Calculated properties

Crystal, Theory, Remark, Result
R-3 MnTiO3(10-14) on I4/mmm Ba2HfS4(001), r²SCAN+rVV10 with HSE06 band edges, -, valence band offset E_v(MnTiO3) − E_v(Ba2HfS4) -0.54 eV; conduction band offset E_c(MnTiO3) − E_c(Ba2HfS4) 1.19 eV
film of monoclinic PbTi3O7(001) on tetragonal TeO2(110), r²SCAN+rVV10 with HSE06 band edges, -, valence band offset E_v(PbTi3O7) − E_v(TeO2) -0.123 eV; conduction band offset E_c(PbTi3O7) − E_c(TeO2) -0.962 eV
"film of tetragonal CuGaSe2(103) on tetragonal AgGaS2(103), coincidence cell 2", r²SCAN+rVV10 with dielectric-dependent hybrid r²SCAN band edges, not checked against measurements, valence band offset E_v(CuGaSe2) − E_v(AgGaS2) 1.04 eV; conduction band offset E_c(CuGaSe2) − E_c(AgGaS2) -0.30 eV
film of antiperovskite Na3OCl(110) on orthorhombic GeSe(001), r²SCAN+rVV10 with HSE06 band edges, -, valence band offset E_v(Na3OCl) − E_v(GeSe) -1.10 eV; conduction band offset E_c(Na3OCl) − E_c(GeSe) 1.23 eV
F-43m GaSb(111)A on Immm CsO(010), r²SCAN+rVV10 with HSE06 band edges, -, valence band offset E_v(GaSb) − E_v(CsO) 1.56 eV; conduction band offset E_c(GaSb) − E_c(CsO) -1.05 eV
film of tetragonal Zr3GeO8(001) on cubic CaO(100), r²SCAN+rVV10 with HSE06 band edges, -, valence band offset E_v(Zr3GeO8) − E_v(CaO) -2.69 eV; conduction band offset E_c(Zr3GeO8) − E_c(CaO) -2.29 eV
P42/nmc ZrO2(001) on I41/a CaWO4(001), r²SCAN+rVV10 with HSE06 band edges, -, valence band offset E_v(ZrO2) − E_v(CaWO4) 0.0161 eV; conduction band offset E_c(ZrO2) − E_c(CaWO4) 0.127 eV
Pnnm In4Se3(010) on F-43m InP(110), r²SCAN+rVV10 with HSE06 band edges, -, valence band offset E_v(In4Se3) − E_v(InP) 0.51 eV; conduction band offset E_c(In4Se3) − E_c(InP) -0.25 eV
film of orthorhombic Bi2GeO5(110) on orthorhombic BiInO3(100), r²SCAN+rVV10 with HSE06 band edges, -, valence band offset E_v(Bi2GeO5) − E_v(BiInO3) -0.45 eV
film of ilmenite-type CaSnO3(01-12) on rhombohedral Ba2BiSbO6(0001), r²SCAN+rVV10 with HSE06 band edges, -, valence band offset E_v(CaSnO3) − E_v(Ba2BiSbO6) -1.85 eV
film of hexagonal CuI(10-10) on tetragonal InGaSb2(100) [zincblende (110)], r²SCAN+rVV10 with HSE06 band edges, -, valence band offset E_v(CuI) − E_v(InGaSb2) -0.47 eV; conduction band offset E_c(CuI) − E_c(InGaSb2) 2.02 eV
film of monoclinic LaNbO4(110) on orthorhombic BaZnOS(010), r²SCAN+rVV10 with HSE06 band edges, -, valence band offset E_v(LaNbO4) − E_v(BaZnOS) -0.51 eV; conduction band offset E_c(LaNbO4) − E_c(BaZnOS) 1.37 eV
P42/nmc ZrO2(001) on Fd-3m Gd2Ti2O7(100), r²SCAN+rVV10 with HSE06 band edges, 4f levels left out, valence band offset E_v(ZrO2) − E_v(Gd2Ti2O7) 0.600 eV; conduction band offset E_c(ZrO2) − E_c(Gd2Ti2O7) 1.80 eV
film of rhombohedral CaCO3(21-34) on monoclinic HfSe3(001), r²SCAN+rVV10 with HSE06 band edges, -, valence band offset E_v(CaCO3) − E_v(HfSe3) -1.24 eV; conduction band offset E_c(CaCO3) − E_c(HfSe3) 5.07 eV
film of tetragonal Cs2HgO2(101) on orthorhombic SrHfO3(010), r²SCAN+rVV10 with HSE06 band edges, -, valence band offset E_v(Cs2HgO2) − E_v(SrHfO3) -0.177 eV; conduction band offset E_c(Cs2HgO2) − E_c(SrHfO3) -2.51 eV
film of double perovskite Ca3WO6(001) on zircon-type GdVO4(110), r²SCAN+rVV10 with HSE06 band edges, 4f levels left out, valence band offset E_v(Ca3WO6) − E_v(GdVO4) 1.05 eV; conduction band offset E_c(Ca3WO6) − E_c(GdVO4) 1.21 eV